Computed values

Within r²SCAN+DMFT at 600 K with no U on the anions, tetragonal LiPtCrO4 [P4122] (double counting: following, bands: r2scan, kelvin: 600, wavelength: 633) is found to have an Eg (paramagnetic, DMFT optics) of 2.0 eV, a reflectivity at 633 nm (DMFT) of 20 %, a DMFT absorption coefficient at 633 nm of 0.0 per μm, a photon energy at which an insulator's DMFT absorption coefficient reaches 5 μm⁻¹ of 2.4 eV and a share of incident solar energy absorbed by a 200 nm thin film in DMFT of 25 %.
tetragonal Co2Ni [I41/amd] was studied in r²SCAN + spin-orbit coupling, where its orbital moment per Ni atom (M ∥ c) equals 0.033 μ_B and its Ni orbital magnetic moment (spin quantization axis along a) equals 0.037 μ_B.
Within revPBE+D3, orthorhombic dinickel silicide is found to have an elastic stiffness c33 of 378 GPa, an elastic stiffness c44 of 73.2 GPa and an elastic stiffness c66 of 84.4 GPa.
Within r²SCAN+D3(BJ), a two-dimensional crystal of rhombohedral MoSSe [R3m] (1 ML) is found to have a cleavage energy of 0.45 J m⁻².
monoclinic In3BiSe [P21/m] was studied in r²SCAN+rVV10, where its elastic modulus c11 equals 48.8 GPa, its elastic modulus c12 equals 11.1 GPa, its elastic modulus c13 equals 13.6 GPa, its elastic modulus c22 equals 60.7 GPa, its elastic modulus c23 equals 28.4 GPa and its elastic modulus c33 equals 41.3 GPa.
Within r2SCAN meta-GGA, hexagonal TiNi3 [P63/mmc] is found to have a volume per atom of 11.4 A^3/atom.
Within r²SCAN+U+rVV10 and HSE06, CrGe2F6 [C2/c] is found to have a high-frequency dielectric constant of 2.51, an ionic part of the relative permittivity of 4.82, a refr. index of 1.58, a birefringence of 0.052, an optical reflectivity at photon energies below Eg of 0.051 and an electronic polarizability of 11.8 Å³ per formula unit.
Within r²SCAN+rVV10, monoclinic C3H6CrN2O6 [P21/m] (remark: doubtful) is found to have a mh* (harmonic average over directions) of 5.278 mₑ.
Within r²SCAN+U, CaLa2MoO6 [P21/c] is found to have a Pugh ratio (K/G) of 2.45, a longitudinal sound velocity of 6.13 km/s, a S-wave velocity VS of 3.15 km/s, a Debye sound velocity vD of 3.53 km/s, a Debye temperature (ΘD) of 435 K and a lower limit of lattice thermal conductivity of 1.2 W/(m K).
tetragonal Y2Ni4SbAs3 [P-4m2] was studied in r2SCAN meta-GGA, where its avg. Bader charge (Y) equals 1.75 e, its avg. Bader charge (Ni) equals -0.30 e, its avg. Bader charge (Sb) equals -0.06 e and its avg. Bader charge (As) equals -0.74 e.
Zr3Rh2In3 [P-62m] was studied in r2SCAN meta-GGA, where its Zr-4d N(EF) per eV per Zr atom equals 0.48, its Rh-4d N(EF) per eV per Rh atom equals 0.27, its In-5s N(EF) per eV per In atom equals 0.019 and its In-5p N(EF) per eV per In atom equals 0.21.
Within r2SCAN meta-GGA, amorphous Fe60B20P12Co8 (remark: a learned potential made the glass) is found to have a harmonic lattice specific heat CV at 100 K of 0.235 J g⁻¹ K⁻¹, a harmonic lattice specific heat CV at 150 K of 0.341 J g⁻¹ K⁻¹, a harmonic lattice specific heat CV at 200 K of 0.408 J g⁻¹ K⁻¹, a harmonic lattice specific heat CV at 250 K of 0.451 J g⁻¹ K⁻¹, a harmonic lattice specific heat CV at 300 K of 0.479 J g⁻¹ K⁻¹ and a harmonic lattice specific heat CV at 400 K of 0.513 J g⁻¹ K⁻¹.
Within r²SCAN+rVV10 shifted to the HSE06 gap, orthorhombic Cs2RbPbBr5 [Immm] is found to have a zero-frequency electronic refractive index of 1.80, a high-frequency dielectric constant of 3.24, a refractive index at 589 nm of 1.87, a birefringence in the long-wavelength limit of 0.085, a Δn at 589 nm of 0.133 and an Abbe number Vd of 14.
A film with its surfaces parallel to the (100) planes of Fe2Pt2Ni5 (film thickness ~12 Å, plane indexed on the ordered lattice, Pd replacing the outermost Ni atoms) was studied in DFT-LDA, where its WF equals 5.47 eV.
Sr2Rh4Sb3As [P-4m2] was studied in r2SCAN meta-GGA, where its arsenic 4s occupation number per atom equals 1.7, its occupied As 4s band center relative to the Fermi level equals -11.51 eV, its arsenic 4p occupation number per atom equals 3.7 and its occupied As 4p band center relative to the Fermi level equals -3.72 eV.
Within r²SCAN + spin-orbit coupling, holes in TlCl2 [I41/a] (remark: The holes are so heavy that they may hop rather than move in bands, which the calculation assumes) is found to have a (PF/τ)_max (300 K) of 7.6 ×10¹⁰ W/(m K² s), a (PF/τ)_max (600 K) of 9.8 ×10¹⁰ W/(m K² s) and a (PF/τ)_max (900 K) of 12 ×10¹⁰ W/(m K² s).
Within HSE06 hybrid DFT, orthorhombic Pr(ClO3)3·2H2O [P212121] (remark: 4f levels left out) is found to have a calculated bandgap of 6.97 eV.
Within PET-OMAD-S (machine-learned potential), Rh3Cu [P4/mmm] is found to have an E_form of 0.04 eV/atom.
Within r2SCAN meta-GGA, a N interstitial defect in a-La18.18Si18.18O63.64 (site-averaged, EF at the VBM, chemical potential referenced to molecular N2) (remark: the same calculation in HSE06 failed its lab check; a learned potential made the glass) is found to have a defect formation energy (q = +1) of 1.37 eV, a defect formation energy (q = 0) of 3.24 eV, a defect formation energy (q = -1) of 5.49 eV, a defect formation energy (q = -2) of 8.32 eV and a defect formation energy (q = -3) of 10.27 eV.
Within r²SCAN + spin-orbit coupling, orthorhombic CrCoNiRh [Pmmm] is found to have an orbital moment per Ni atom (M ∥ c) of 0.024 μ_B.
rhombohedral BaAg2Si [R3m] was studied in HSE06 hybrid DFT, where its volume per atom equals 26.4 A^3/atom.
orthorhombic ordered NiGe0.5Si0.5 [Pmn21] was studied in DFT (PBEsol), where its e-ph coupling constant equals 0.218 and its 300 K electron mean free path equals 13.63 nm.
trigonal Te (10-10) deposited on tetragonal HfO2 (001) was studied in r²SCAN+rVV10, where its ideal work of separation equals 0.31 J m⁻² and its minimum distance across the interface d_min equals 3.00 Å.
Within r2SCAN meta-GGA, orthorhombic Sc3Au2Ga3 [Cmcm] is found to have an avg. Bader charge (Sc) of 1.59 e, an avg. Bader charge (Au) of -1.64 e and an avg. Bader charge (Ga) of -0.49 e.